MS-PBEl gives Ir2PtNi in Pmm2 (remark: doubtful: it includes the strain energy of another functional's geometry) a ΔE relative to I4̄m2 of -7.96 meV atom⁻¹.